DFT results

Within DFT (r2SCAN), Sc4B2N3 (P-3m1) is found to have a magnetic moment of 0.00 μB per formula unit.
MgCr2Be3 (P6_3/mmc) was studied in DFT (r2SCAN), where its net magnetisation per formula unit equals 0.00 Bohr magnetons.
barium cyanate (R-3c) was studied in r2SCAN+rVV10, where its net magnetisation per formula unit equals 0.00 Bohr magnetons.
TbHO2 (P2_1/m) was studied in GAM (remark: other calculations of this phase find no net moment), where its total spin moment equals 6.0 μB/formula unit.